DFT results

Calculations on CdSnP2 (110) (I-42d) grown on AlInP2 (112) (P-4m2) [zincblende (110)], coincidence cell 3 with r2SCAN+rVV10 with dielectric-dependent hybrid r2SCAN band edges (remark: not checked against measurements) yield a valence offset (film less substrate) of 0.36 eV and a conduction offset (film less substrate) of -0.72 eV.